First-principles data

1. Li-Cu-Al compound LiCu<sub>2</sub>Al in #225: PET-OMAD-S (machine-learned potential) frequency of the lowest Γ-point optical mode (negative values denote imaginary frequencies) 128.9 cm-1, mean coefficient of linear thermal expansion at T = 300 K 19.14 ppm/K, Grüneisen parameter at 300 K 1.755, constant-pressure heat capacity (Cp) at 300 K 90.48 J/(mol K), absolute entropy at 298.15 K 113.20 J/(mol K)
2. BaReO<sub>3</sub>Cl<sub>3</sub> in #8: a learned potential, harmonic, on a structure that the potential relaxed and DFT didn't edge ratio ν<sub>high</sub>/ν<sub>low</sub> of the lowest-lying vibrational band gap predicted by an ML potential (1 for a gapless spectrum) 1.15, zero-point vibrational energy (ZPVE) from a machine-learning interatomic potential 51.0 meV atom⁻¹, vibrational entropy at 298 K by a learned potential 249.6 J/(mol K)
3. ScPd2Si2 in I4/mmm, element: Sc: a learned potential, harmonic, on a structure that the potential relaxed and DFT didn't edge ratio ν<sub>high</sub>/ν<sub>low</sub> of the lowest-lying vibrational band gap predicted by an ML potential (1 for a gapless spectrum) 1.3, zero-point vibrational energy (ZPVE) from a machine-learning interatomic potential 39.6 meV atom⁻¹, vibrational entropy at 298 K by a learned potential 146.0 J/(mol K), Sc phonon band center (MLIP) 155 cm-1, MLIP-predicted per-axis RMS thermal displacement of Sc atoms at 298 K 0.091 angstrom
4. ScH2(BH4) in Pban: r²SCAN+rVV10, harmonic upper bound over lower bound of the lowest forbidden phonon frequency range (DFT-r2SCAN, 1 if there is none) 1.34, E<sub>ZPE</sub> (r2SCAN) 191.0 meV atom⁻¹, S<sub>vib</sub>(298 K, r2SCAN) 62.4 J/(mol K), r2SCAN harmonic phonon heat capacity at 298 K 75.2 J/(mol K)
5. BeSi<sub>2</sub>O<sub>5</sub> in #37: r²SCAN, harmonic upper bound over lower bound of the lowest forbidden phonon frequency range (DFT-r2SCAN, 1 if there is none) 1.04, E<sub>ZPE</sub> (r2SCAN) 106.2 meV atom⁻¹, S<sub>vib</sub>(298 K, r2SCAN) 99.2 J/(mol K)
6. wurtzite ZnTe in #186: PET-OMAD-S (machine-learned potential) mean coefficient of linear thermal expansion at T = 300 K 10.16 ppm/K, linear thermal expansivity normal to the c-axis at 300 K 9.592 ppm/K, CTE ∥ c at 300 K 11.29 ppm/K, Grüneisen parameter at 300 K 1.025, constant-pressure heat capacity (Cp) at 300 K 48.52 J/(mol K), absolute entropy at 298.15 K 82.30 J/(mol K); vs measured: ZnTe (F-43m): linear thermal expansion coefficient = 8.2 10⁻⁶/K (300 K), standard entropy = 78.2 J/(mol K) (298 K); ZnTe (cubic, F-43m): linear thermal expansion coefficient = 8.29 10⁻⁶/K (300 K); ZnTe (sphalerite, F-43m): heat capacity = 51 J/(mol K) (298 K); ZnTe (zincblende, F-43m): Grüneisen parameter = 0.07 (low-temperature limit, from thermal expansion)
7. Be<sub>3</sub>(BO<sub>3</sub>)F<sub>3</sub> in #36: PBEsol, harmonic ω<sub>upper</sub>/ω<sub>lower</sub> for the first phonon band gap (PBEsol, 1 if none) 1.03, ZPE (PBEsol) 106.1 meV atom⁻¹, vibrational contribution to the entropy at T = 298 K from DFT-PBEsol 128 J/(mol K), PBEsol harmonic phonon heat capacity C<sub>V</sub> at 298 K 144 J/(mol K)
8. CuPt-ordered InGaAs2 in R3m: PET-OMAD-S (machine-learned potential) frequency of the lowest Γ-point optical mode (negative values denote imaginary frequencies) 43.60 cm-1, mean coefficient of linear thermal expansion at T = 300 K 5.272 ppm/K, linear thermal expansivity normal to the c-axis at 300 K 2.869 ppm/K, CTE ∥ c at 300 K 10.08 ppm/K, Grüneisen parameter at 300 K 0.588, constant-pressure heat capacity (Cp) at 300 K 94.76 J/(mol K)
9. Nb-V compound Nb<sub>3</sub>V in #225: DFT-PBEsol mean coefficient of linear thermal expansion at T = 300 K 7.728 ppm/K, Grüneisen parameter at 300 K 1.683, constant-pressure heat capacity (Cp) at 300 K 100.12 J/(mol K), absolute entropy at 298.15 K 137.64 J/(mol K)
10. CdZnSSe in #156: PET-OMAD-S (machine-learned potential) absolute entropy at 298.15 K 148.60 J/(mol K)
11. K-Sn-Bi compound KSnBi in #186: DFT-PBEsol frequency of the lowest Γ-point optical mode (negative values denote imaginary frequencies) 30.22 cm-1, mean coefficient of linear thermal expansion at T = 300 K 20.08 ppm/K, linear thermal expansivity normal to the c-axis at 300 K 7.184 ppm/K, CTE ∥ c at 300 K 45.88 ppm/K, Grüneisen parameter at 300 K 1.152, constant-pressure heat capacity (Cp) at 300 K 75.06 J/(mol K)
12. inverse perovskite Dy<sub>3</sub>InN: PBEsol, quasi-harmonic to first order, at constant pressure, with the electrons' part, if any PBEsol specific heat at constant pressure at 300 K 118.0 J/(mol K)
13. Fe in #225: DFT-PBEsol (remark: doubtful) mean coefficient of linear thermal expansion at T = 300 K 8.909 ppm/K, Grüneisen parameter at 300 K 2.127, constant-pressure heat capacity (Cp) at 300 K 24.25 J/(mol K), absolute entropy at 298.15 K 26.23 J/(mol K); vs measured: Fe (Im-3m): Grüneisen parameter = 1.6 (derived from expansion, compressibility and heat capacity), standard entropy = 6.49 cal/(mol K) (298 K, low-temperature calorimetry); Fe (α, Im-3m): linear thermal expansion coefficient = 12 10⁻⁶/K; Fe (α, bcc, Im-3m): heat capacity = 25.1 J/(mol K) (298 K)
14. LaAlGe in I41md, element: Ge: PBEsol, harmonic, at constant volume PBEsol harmonic phonon heat capacity C<sub>V</sub> at 298 K 69.6 J/(mol K)
15. Li in Fm-3m: PET-OMAD-S (machine-learned potential) mean coefficient of linear thermal expansion at T = 300 K 39.48 ppm/K, Grüneisen parameter at 300 K 0.857, constant-pressure heat capacity (Cp) at 300 K 23.30 J/(mol K), absolute entropy at 298.15 K 26.66 J/(mol K); vs measured: Li (Im-3m): Grüneisen parameter = 0.81, heat capacity = 24.77 J/(mol K) (298.15 K), standard entropy = 28.4 J/(mol K) (298 K); Li (bcc, Im-3m): linear thermal expansion coefficient = 45 10⁻⁶/K (295 K)
16. Ag<sub>2</sub>AlGaTe<sub>4</sub> (silver aluminum gallium telluride) in #82: PET-OMAD-S (machine-learned potential) mean coefficient of linear thermal expansion at T = 300 K 6.925 ppm/K, Grüneisen parameter at 300 K 0.734, constant-pressure heat capacity (Cp) at 300 K 191.92 J/(mol K), absolute entropy at 298.15 K 345.84 J/(mol K)
17. Y-Zn-Cu compound Y<sub>2</sub>ZnCu in #225: PET-OMAD-S (machine-learned potential) mean coefficient of linear thermal expansion at T = 300 K 13.33 ppm/K, Grüneisen parameter at 300 K 1.390, constant-pressure heat capacity (Cp) at 300 K 98.96 J/(mol K), absolute entropy at 298.15 K 172.60 J/(mol K)
18. Ru-Al compound RuAl in #166: PET-OMAD-S (machine-learned potential) mean coefficient of linear thermal expansion at T = 300 K 8.242 ppm/K, Grüneisen parameter at 300 K 1.806, constant-pressure heat capacity (Cp) at 300 K 44.98 J/(mol K), absolute entropy at 298.15 K 51.48 J/(mol K)
19. ThPtSi (thorium platinum silicide) in #109: PBEsol, quasi-harmonic to first order, at constant pressure, with the electrons' part, if any PBEsol specific heat at constant pressure at 300 K 72.6 J/(mol K)
20. CsCl-type MgTl: PET-OMAD-S (machine-learned potential) mean coefficient of linear thermal expansion at T = 300 K 28.60 ppm/K, Grüneisen parameter at 300 K 1.911, constant-pressure heat capacity (Cp) at 300 K 51.04 J/(mol K), absolute entropy at 298.15 K 95.72 J/(mol K)
21. Ti3Al in P63/mmc, at 3 GPa: PET-OMAD-S (machine-learned potential) frequency of the lowest Γ-point optical mode (negative values denote imaginary frequencies) 122.0 cm-1, mean coefficient of linear thermal expansion at T = 300 K 8.182 ppm/K, linear thermal expansivity normal to the c-axis at 300 K 15.29 ppm/K, CTE ∥ c at 300 K -6.035 ppm/K, Grüneisen parameter at 300 K 1.379, constant-pressure heat capacity (Cp) at 300 K 90.68 J/(mol K); vs measured: Ti3Al (D0_19, P63/mmc) at ambient pressure: linear thermal expansion coefficient = 12 10⁻⁶/K; Ti3Al (P63/mmc) at ambient pressure: linear thermal expansion coefficient = 12 10⁻⁶/K (296 to 1273 K)
22. B1 NaBr: DFT-PBE mean coefficient of linear thermal expansion at T = 300 K 44.07 ppm/K, Grüneisen parameter at 300 K 1.772, constant-pressure heat capacity (Cp) at 300 K 52.16 J/(mol K), absolute entropy at 298.15 K 88.72 J/(mol K); vs measured: linear thermal expansion coefficient = 43 10⁻⁶/K (NaCl type), Grüneisen parameter = 1.56, heat capacity = 51.4 J/(mol K) (298 K), standard entropy = 86.82 J/(mol K) (B1, 298 K)
23. NaAgGa<sub>2</sub>Se<sub>4</sub> (sodium silver gallium selenide) in #82, element: Ag: a learned potential, harmonic, on a structure that the potential relaxed and DFT didn't edge ratio ν<sub>high</sub>/ν<sub>low</sub> of the lowest-lying vibrational band gap predicted by an ML potential (1 for a gapless spectrum) 1.08, zero-point vibrational energy (ZPVE) from a machine-learning interatomic potential 28.1 meV atom⁻¹, vibrational entropy at 298 K by a learned potential 311.2 J/(mol K), Ag phonon band center (MLIP) 69 cm-1, MLIP-predicted per-axis RMS thermal displacement of Ag atoms at 298 K 0.186 angstrom
24. CsCl-type AuLu: PET-OMAD-S (machine-learned potential) mean coefficient of linear thermal expansion at T = 300 K 14.98 ppm/K, Grüneisen parameter at 300 K 2.239, constant-pressure heat capacity (Cp) at 300 K 50.88 J/(mol K), absolute entropy at 298.15 K 109.20 J/(mol K)
25. cubic CdS in #216: PET-OMAD-S (machine-learned potential) mean coefficient of linear thermal expansion at T = 300 K 3.453 ppm/K, Grüneisen parameter at 300 K 0.402, constant-pressure heat capacity (Cp) at 300 K 46.42 J/(mol K), absolute entropy at 298.15 K 73.18 J/(mol K); vs measured: CdS (P63mc): standard entropy = 74 J/(mol K) (298 K); CdS (greenockite, P63mc): heat capacity = 47.29 J/(mol K) (298 K); CdS (hexagonal, P63mc): linear thermal expansion coefficient = 4 10⁻⁶/K (300 K); CdS (wurtzite, P63mc): Grüneisen parameter = -0.8 (low-temperature limit, from thermal expansion)
26. Mg<sub>2</sub>Ir<sub>5</sub>BeB<sub>2</sub> (magnesium iridium beryllium boride) in #127: a learned potential, quasi-harmonic to first order, at constant pressure, on a structure that the potential relaxed and DFT didn't constant-pressure heat capacity at 300 K from a machine-learning potential 214 J/(mol K)
27. delafossite CuGaO<sub>2</sub> in #166, at 5 GPa: PET-OMAD-S (machine-learned potential) frequency of the lowest Γ-point optical mode (negative values denote imaginary frequencies) 119.0 cm-1, mean coefficient of linear thermal expansion at T = 300 K 5.790 ppm/K, linear thermal expansivity normal to the c-axis at 300 K 8.836 ppm/K, CTE ∥ c at 300 K -0.301 ppm/K, Grüneisen parameter at 300 K 1.009, constant-pressure heat capacity (Cp) at 300 K 77.04 J/(mol K)
28. RbZr2P3O12 in P213: a learned potential, quasi-harmonic to first order, at constant pressure, on a structure that the potential relaxed and DFT didn't constant-pressure heat capacity at 300 K from a machine-learning potential 297 J/(mol K)
29. TaO (tantalum oxide) in #221: DFT-PBEsol frequency of the lowest Γ-point optical mode (negative values denote imaginary frequencies) 114.5 cm-1, mean coefficient of linear thermal expansion at T = 300 K 4.911 ppm/K, Grüneisen parameter at 300 K 1.534, constant-pressure heat capacity (Cp) at 300 K 40.88 J/(mol K), absolute entropy at 298.15 K 46.04 J/(mol K)
30. Au-Bi compound Au<sub>2</sub>Bi in #227: DFT-PBEsol frequency of the lowest Γ-point optical mode (negative values denote imaginary frequencies) 19.05 cm-1, mean coefficient of linear thermal expansion at T = 300 K 17.16 ppm/K, Grüneisen parameter at 300 K 3.214, constant-pressure heat capacity (Cp) at 300 K 78.06 J/(mol K), absolute entropy at 298.15 K 166.89 J/(mol K)
31. Tl<sub>2</sub>MgBr<sub>2</sub>Cl<sub>2</sub> in #139: r²SCAN+rVV10, harmonic upper bound over lower bound of the lowest forbidden phonon frequency range (DFT-r2SCAN, 1 if there is none) 1, E<sub>ZPE</sub> (r2SCAN) 20.8 meV atom⁻¹, S<sub>vib</sub>(298 K, r2SCAN) 336.0 J/(mol K)
32. BeCN<sub>2</sub> in #119: PBEsol, harmonic ω<sub>upper</sub>/ω<sub>lower</sub> for the first phonon band gap (PBEsol, 1 if none) 1.11, ZPE (PBEsol) 128.8 meV atom⁻¹, vibrational contribution to the entropy at T = 298 K from DFT-PBEsol 40.8 J/(mol K), PBEsol harmonic phonon heat capacity C<sub>V</sub> at 298 K 54.0 J/(mol K)